Computed values

Within DFT-r2SCAN, trigonal Mo3RuBe8 in P3m1, trigonal is found to have an energy above hull (E_hull) of 5 meV/atom, a cohesion energy of 4.82 eV atom⁻¹, a DOS at EF of 0.30 per eV per atom, a band value of the electronic specific heat coefficient of 8.5 mJ/(mol K²) and a crystallographic density Dx of 6.33 g/cm^3.